Calculated properties

| compound | space group | method | result |
|---|---|---|---|
| ReP2H8Br6 | Fm-3m, No. 225 | HSE06 | theoretical VBM–CBM gap 2.83 eV |
| cadmium manganese neptunium oxide (Cd2MnNpO6) | R-3, No. 148 | r2SCAN+U | hole effective mass in the ab plane 1.6 m_e; m*h,∥c 1.1 m_e |
| sodium thorium selenide (Na2ThSe3) | C2/m, No. 12 | r2SCAN+rVV10 | bulk modulus B 36 GPa |
| Ga5AlP5Sb | Pmm2, No. 25 | HSE06 | theoretical maximum gap around the Fermi energy 1.508 eV; theoretical ε(lowest unoccupied) − ε(highest occupied) 1.508 eV |